Computed values

DFT-r2SCAN run on KSbO2 [C2/c] finished: volume of the conventional unit cell (16 atoms) = 301.4 Å³, volume per atom = 18.84 Å³
PW91 run on SnSi2 [P-3m1] finished: volume of the conventional unit cell = 149.4 Å³, number of formula units Z = 2
DFT-r2SCAN run on ordered Hf0.5Ti2.5In [Cmmm] finished: volume of the conventional unit cell = 299.2 Å³, number of atoms in the cell = 16
DFT-r2SCAN run on Sc6Co6Ni16Al [Fm-3m] finished: volume of the conventional unit cell = 1499 Å³, number of atoms in the cell = 116
rev-vdW-DF2 run on HfO2 [Pbcn] finished: volume of the conventional unit cell = 145.0 Å³, number of atoms in the cell = 12
DFT-PBEsol run on Nb3Ru2Al [P4/mmm] finished: volume of the conventional unit cell = 95.69 Å³, number of atoms in the cell = 6
r2SCAN+rVV10 run on Tl2PdAs4Se6S2 [P-1] finished: volume of the conventional unit cell (15 atoms) = 391.5 Å³, volume per atom = 26.10 Å³
DFT-PBE run on In2Al [I4/mmm] finished: volume of the conventional unit cell (6 atoms) = 144.2 Å³
vdW-DF run on MgNbOsAl [F-43m] finished: volume of the conventional unit cell (Z = 4) = 259.6 Å³, volume per atom = 16.22 Å³
DFT-PBEsol run on ZnFe2O4 [Imma] finished: volume of the conventional unit cell (28 atoms) = 287.3 Å³
PET-OMat-S (machine-learned potential) run on Sc4RhCu2Ga [R-3m] finished: volume of the conventional unit cell (hexagonal axes, Z = 3) = 422.5 Å³
DFT-r2SCAN run on BaMgZn4 [P6/mmm] finished: volume of the conventional unit cell (Z = 1) = 132.2 Å³
HSE06+D3 run on Zn3BeSe4 [I-42m] finished: volume of the conventional unit cell (Z = 2) = 329.0 Å³, volume per atom = 20.56 Å³
PET-OMat-S (machine-learned potential) run on ordered Zr0.5Ti0.5Si [Pmc21] finished: volume of the conventional unit cell (8 atoms) = 131.6 Å³, volume per atom = 16.45 Å³
DFT-PBEsol run on La3Au2Si4 [C2/m] finished: volume of the conventional unit cell = 397.7 Å³, number of atoms in the cell = 18, volume per atom = 22.10 Å³
SevenNet-0 (machine-learned potential) run on CaGaAlSe2S2 [P21] finished: volume of the conventional unit cell (14 atoms) = 353.6 Å³
DFT-r2SCAN run on NaTh2N3 [P63/mmc] finished: volume of the conventional unit cell = 213.1 Å³, number of atoms in the cell = 12, volume per atom = 17.76 Å³
rev-vdW-DF2 run on In [Fm-3m] finished: volume of the conventional unit cell = 109.4 Å³, number of atoms in the cell = 4
r2SCAN+rVV10 run on Rb3Cd2Cl7 [I4/mmm] finished: volume of the conventional unit cell = 704.4 Å³, number of atoms in the cell = 24
DFT-r2SCAN run on SrAu2 [Fd-3m] finished: volume of the conventional unit cell (24 atoms) = 552.5 Å³, volume per atom = 23.02 Å³
DFT (LDA) run on CuAg2C3N3S3 [Cm] finished: volume of the conventional unit cell (Z = 2) = 454.7 Å³
DFT-PBEsol run on Cr3TiSi4 [R3] finished: volume of the conventional unit cell (hexagonal axes) = 300.4 Å³, number of atoms in the cell = 24
DFT-r2SCAN run on ZrRhCuIn [F-43m] finished: volume of the conventional unit cell (Z = 4) = 268.3 Å³
DFT-HSE06 run on KNbF6 [Fm-3m] finished: volume of the conventional unit cell (32 atoms) = 759.2 Å³, volume per atom = 23.72 Å³
DFT-PBEsol run on Zr6IrSe2 [P-62m] finished: volume of the conventional unit cell = 175.0 Å³, number of atoms in the cell = 9
DFT-PBEsol run on L1₁-ordered CuPt finished: volume of the conventional unit cell (hexagonal axes, Z = 3) = 80.07 Å³, volume per atom = 13.35 Å³
DFT-PBEsol run on RbEuS2 [R-3m] finished: volume of the conventional unit cell (hexagonal axes, Z = 3) = 332.9 Å³, volume per atom = 27.74 Å³
DFT-r2SCAN run on MnFeCo2Al3 [I4mm] finished: volume of the conventional unit cell (Z = 2) = 165.9 Å³
DFT-PBEsol run on AuZnAs [F-43m] finished: volume of the conventional unit cell (Z = 4) = 226.3 Å³
DFT-PBE run on PbHgSeTe [P3m1] finished: volume of the conventional unit cell = 156.8 Å³, number of formula units Z = 1, volume per atom = 39.20 Å³
DFT-r2SCAN run on In2BP3 [Imm2] finished: volume of the conventional unit cell = 242.5 Å³, number of formula units Z = 2
DFT (LDA) run on AlSb [F-43m] finished: volume of the conventional unit cell = 227.0 Å³, number of atoms in the cell = 8